## Na3CrH6 (R-3)
DFT (r2SCAN) results
average QTAIM charge of Na: 0.85 e
average QTAIM charge of Cr: 1.25 e
average QTAIM charge of H: -0.63 e

## Y₅MgRh₄ (P4/mmm)
DFT (r2SCAN) results
average QTAIM charge of Y: 1.53 e
average QTAIM charge of Mg: -0.43 e
average QTAIM charge of Rh: -1.80 e

## BaBi₂Sb (C2/m)
r2SCAN+rVV10 results
average QTAIM charge of Ba: 1.25 e
average QTAIM charge of Bi: -0.27 e
average QTAIM charge of Sb: -0.71 e

## MnInGaO4 (Imma)
r2SCAN+U results
average QTAIM charge of Mn: 1.52 e
average QTAIM charge of In: 1.94 e
average QTAIM charge of Ga: 1.93 e
average QTAIM charge of O: -1.35 e

## C5H4CdN2O5 (P21/c)
r2SCAN+rVV10 results
average QTAIM charge of Cd: 1.42 e
average QTAIM charge of C: 1.10 e
average QTAIM charge of O: -1.26 e
average QTAIM charge of N: -1.33 e
average QTAIM charge of H: 0.51 e

## Sc₄Rh₂Pt₃ (C2/m)
DFT (r2SCAN) results
average QTAIM charge of Sc: 1.61 e
average QTAIM charge of Rh: -1.05 e
average QTAIM charge of Pt: -1.44 e

## MnPt₅ (P-62m)
DFT (r2SCAN) results
average QTAIM charge of Mn: 1.11 e
average QTAIM charge of Pt: -0.22 e

## ZrCoSn (Pnma)
DFT (r2SCAN) results
average QTAIM charge of Zr: 1.47 e
average QTAIM charge of Co: -1.01 e
average QTAIM charge of Sn: -0.46 e

## V₅Cr₄Mn (P4/mmm)
DFT (r2SCAN) results
average QTAIM charge of V: 0.49 e
average QTAIM charge of Cr: -0.44 e
average QTAIM charge of Mn: -0.69 e

## La₂MgVO₆ (P2₁/c)
r2SCAN+U results
average QTAIM charge of La: 2.15 e
average QTAIM charge of Mg: 1.75 e
average QTAIM charge of V: 2.20 e
average QTAIM charge of O: -1.37 e

## Ca₂RhGa₆ (C2/m)
DFT (r2SCAN) results
average QTAIM charge of Ca: 1.35 e
average QTAIM charge of Rh: -1.04 e
average QTAIM charge of Ga: -0.28 e

## YSbO2S (P21/m)
DFT (r2SCAN) results
average QTAIM charge of Y: 2.16 e
average QTAIM charge of Sb: 1.89 e
average QTAIM charge of O: -1.36 e
average QTAIM charge of S: -1.33 e